First-principles data

CuFeBi (space group P4/nmm), +1.6% uniaxial strain along [001] by DFT (PBEsol) → calculated E_gap 0.0 eV
Ti3Mn2Rh (space group P4/mmm) by r2SCAN meta-GGA → reflectance trough wavelength 490 nm, dip reflectance 51 %